At the mBEEF level, Al3 As4 In1 in No. 38 shows a cell volume V of 386.1 Å³ and a number of atoms in the cell of 16.